Simulation summary

Within r²SCAN+rVV10, Fe4GaZn (P-1) is found to have a net magnetic moment of 1.61 μB per atom.
C20H28N4NiO14 (P-1) was studied in r²SCAN+rVV10, where its net magnetic moment equals 0.03 μB per atom.
Within DFT-r2SCAN, VFe2Pt8 (C2/m) is found to have a net magnetic moment of 0.60 μB per atom.
Within DFT-r2SCAN, potassium ditungstate (Cmce) is found to have a net magnetic moment of 0.00 μB per atom.
Within DFT-HSE06, Co2Pt2NiAl5 (Amm2) (+1.2% [010] uniaxial strain) is found to have a net magnetic moment of 0.24 μB per atom.
Within r²SCAN+U, CuFe2O2(PO4)2 (P2_1/c) is found to have a net magnetic moment of 0.00 μB per atom.
ScCoF6 (R-3) (using the TlCoF6 cell parameters) was studied in DFT-PBEsol, where its net magnetic moment equals 0.50 μB per atom.
Within DFT-r2SCAN, V8Ga3 (C2/m) is found to have a net magnetic moment of 0.00 μB per atom.